Calculated properties

Q: What does MACE-MPA-0 (machine-learned potential) give for Fe6BSiGe (P-6)?
A: The bulk modulus is 183 GPa.

Task: estimate the r2SCAN result for ScMg2HfPd4 (R-3m).
Answer: bulk modulus 123 GPa

Q: What does r2SCAN give for Zr4NiGe (I422)?
A: The bulk modulus is 122 GPa.

Task: estimate the r2SCAN result for eta-Hf3N2 (R-3m).
Answer: bulk modulus 223 GPa

Q: What does r2SCAN give for ScAuGe (F-43m)?
A: The bulk modulus is 108 GPa.

Q: What does PBEsol give for Y4CSeS2 (P2/m)?
A: The bulk modulus is 100 GPa.

Task: estimate the r2SCAN result for Hf2CoIr (Fm-3m).
Answer: bulk modulus 185 GPa

Task: estimate the r2SCAN result for SrRhCuGe2 (I-4m2).
Answer: bulk modulus 80 GPa

Q: What does r2SCAN give for Sr3MgRh3 (Cmcm)?
A: The bulk modulus is 53 GPa.

Task: estimate the r2SCAN result for HfZrTi (P6_3/mmc).
Answer: bulk modulus 95 GPa

Task: estimate the r2SCAN result for Pd5Hg2In (I4/mmm).
Answer: bulk modulus 143 GPa

Task: estimate the PBEsol result for LiCuGa2Se4 (I-42m).
Answer: bulk modulus 55 GPa

Task: estimate the r2SCAN result for Ca2YTaN4 (P2/m).
Answer: bulk modulus 168 GPa

Q: What does r2SCAN give for Cd2B2O5 (P-1)?
A: The bulk modulus is 110 GPa.

Task: estimate the PBEsol result for W3MoGe2Si6 (C2/m).
Answer: bulk modulus 219 GPa

Q: What does r2SCAN give for Ba2Ge5Si3O18 (P-6)?
A: The bulk modulus is 125 GPa.

Q: What does r2SCAN give for WNiIr2 (I4/mmm)?
A: The bulk modulus is 334 GPa.

Task: estimate the r2SCAN result for Ti3Hg2C2 (R-3m).
Answer: bulk modulus 136 GPa

Q: What does PET-MAD-S 1.6 (machine-learned potential) give for NbRuIr2 (P4/mmm)?
A: The bulk modulus is 264 GPa.

Q: What does r2SCAN give for Al6C3N2 (R-3m)?
A: The bulk modulus is 178 GPa.

Task: estimate the r2SCAN result for CaGe(PO4)2 (C2/c).
Answer: bulk modulus 92 GPa

Task: estimate the r²SCAN+rVV10 result for Rb2WO4 (C2/m).
Answer: bulk modulus 30 GPa

Q: What does r2SCAN give for LiSrAl3N4 (P-1)?
A: The bulk modulus is 139 GPa.

Task: estimate the PET-OMat-S (machine-learned potential) result for Rb4NiO4 (C2/m).
Answer: bulk modulus 20 GPa

Task: estimate the PBE0 result for Ca4N2HCl (R-3m).
Answer: bulk modulus 58 GPa

Q: What does r²SCAN+rVV10 give for NaC6O2Br4 (P2_1/c)?
A: The bulk modulus is 18 GPa.

Task: estimate the r²SCAN+rVV10 result for NaCaGeTeSe2 (C2/m).
Answer: bulk modulus 30 GPa

Q: What does r2SCAN give for Pd2CuSn (P4/mmm)?
A: The bulk modulus is 156 GPa.

Task: estimate the r2SCAN result for Y(HCO2)3 (R3m).
Answer: bulk modulus 91 GPa

Task: estimate the PET-OMAD-S (machine-learned potential) result for HfIrCuAl (F-43m).
Answer: bulk modulus 173 GPa

Q: What does HSE06 give for RuPt2CuAl2 (P-4m2)?
A: The bulk modulus is 162 GPa.

Task: estimate the r²SCAN+rVV10 result for KAlSb4 (Pnma).
Answer: bulk modulus 26 GPa